| Formula | Space group | observed | Theory | Result |
|---|---|---|---|---|
| chromic fluoride | Fd-3m, cubic | CrF3 (R-3c): refractive index 1.568 (at 589 nm, in the basal plane) | r2SCAN+U shifted to the HSE06 gap | n∞ 1.44; ion-clamped dielectric constant 2.08; refractive index n (λ = 589 nm) 1.46; Abbe value 50; threshold energy for direct absorption of 1 per micrometer 5.55 eV; computed absorption onset relative to the band gap 0.31 eV |
| C16H15ClN2O | P-1, triclinic | - | r2SCAN+rVV10 shifted to the HSE06 gap | n∞ 1.90; ion-clamped dielectric constant 3.62; refractive index n (λ = 589 nm) 2.12; optical birefringence (λ → ∞) 0.694; 589 nm birefringence 1.144; threshold energy for direct absorption of 1 per micrometer 2.51 eV |
| Fr2PdCl6 | Fm-3m | - | r2SCAN+rVV10 shifted to the HSE06 gap | n∞ 1.98; ion-clamped dielectric constant 3.94; refractive index n (λ = 589 nm) 2.12; threshold energy for direct absorption of 1 per micrometer 2.94 eV; computed absorption onset relative to the band gap 0.35 eV; threshold energy for direct absorption of 10 per micrometer 3.09 eV |
| K3HgF7 | Cm | - | r2SCAN shifted to the HSE06 gap | n∞ 2.11; ion-clamped dielectric constant 4.44; optical birefringence (λ → ∞) 0.923; 589 nm birefringence 1.900; threshold energy for direct absorption of 1 per micrometer 1.47 eV |
| Cs3Ca2MgCl9 | P-3m1 | - | r2SCAN+rVV10 shifted to the HSE06 gap | n∞ 1.69; ion-clamped dielectric constant 2.84; refractive index n (λ = 589 nm) 1.71; optical birefringence (λ → ∞) 0.000; 589 nm birefringence 0.000; Abbe value 48 |
| C11H16Cl2N2OPd | C2, monoclinic | - | r2SCAN+rVV10 shifted to the HSE06 gap | n∞ 1.74; ion-clamped dielectric constant 3.02; refractive index n (λ = 589 nm) 1.77; optical birefringence (λ → ∞) 0.185; 589 nm birefringence 0.206; Abbe value 31 |
| caesium magnesium chloride | P63/mmc, hexagonal | - | r2SCAN+rVV10 shifted to the HSE06 gap | n∞ 1.68; ion-clamped dielectric constant 2.82; refractive index n (λ = 589 nm) 1.70; optical birefringence (λ → ∞) 0.003; 589 nm birefringence 0.003; Abbe value 53 |
| natisite-type lithium titanosilicate | - | - | r2SCAN shifted to the HSE06 gap | n∞ 1.80; ion-clamped dielectric constant 3.24; refractive index n (λ = 589 nm) 1.83; optical birefringence (λ → ∞) 0.086; 589 nm birefringence 0.090; Abbe value 44 |